Calculated properties

r²SCAN predicts that Sc7Ge2B10Bi [P3m1] has a unit cell volume (20 atoms) of 259.0 Å³. PBEsol predicts that Y2SbTe [P4/mmm, no. 123] has a conventional cell volume (4 atoms) of 113.3 Å³. rVV10 gives GeO [Cmc21, no. 36] a volume of the unit cell (Z = 8) of 249.7 Å³. MACE-MPA-0 (machine-learned potential) predicts that PdPtF6 [R-3, no. 148] has a unit cell volume (hexagonal axes, Z = 3) of 351.5 Å³.